TaIrSi (#216) was studied in hybrid DFT (HSE06), where its total magnetic moment per atom equals 0.0 μB/atom.